DFT (r2SCAN) run on Au6 Ca5 In1 [Immm] finished: volume per atom = 22.8 Å³/atom
DFT (r2SCAN) run on ordered Mg₀.₅Cd₀.₅Cr₂Se₄ [F4̄3m] finished: distance between the nearest chromium and selenium atoms = 2.55 Å, distance between the nearest magnesium and selenium atoms = 2.56 Å, distance between the nearest cadmium and selenium atoms = 2.60 Å
r2SCAN+rVV10 run on As1 In3 Se3 [Cm] finished: In-projected mean phonon frequency = 122 1/cm, As-projected mean phonon frequency = 178 1/cm, Se-projected mean phonon frequency = 136 1/cm
BEEF-vdW run on Li1 O8 [P1̄] finished: N(E) within ~0.2 eV of EF = 0.289 states/eV per atom
DFT (r2SCAN) run on Cu1 Fe2 Ga1 [I4/mmm] finished: number of electrons in occupied 3d states per Fe atom = 6.8, iron 3d band centre (filled states only, Fermi level at zero) = -2.71 eV, number of electrons in occupied 3d states per Cu atom = 9.7, copper 3d band centre (filled states only, Fermi level at zero) = -3.58 eV, number of electrons in occupied 4s states per Ga atom = 1.3, gallium 4s band centre (filled states only, Fermi level at zero) = -7.41 eV
DFT (r2SCAN) run on La5 Sn4 [Pnma] (remark: metallic, and in good metals electrons carry most of the heat) finished: K/μ = 2.10, longitudinal wave velocity = 3.52 km/s, vt = 1.90 km/s, Debye velocity = 2.12 km/s, θD = 195 K, κL,min = 0.39 W/mK
r2SCAN+rVV10 run on C₁₄H₁₀O₅ [P1̄] finished: Bader partial charge averaged over C sites = 0.30 e, Bader partial charge averaged over H sites = 0.19 e, Bader partial charge averaged over O sites = -1.20 e
r2SCAN+rVV10 run on CrPSe3S [C2/m] finished: b-axis hole mass mh,b = 0.50 m₀, effective hole mass mh along the reciprocal axis a* = 1.3 m₀, mh* along c = 25 m₀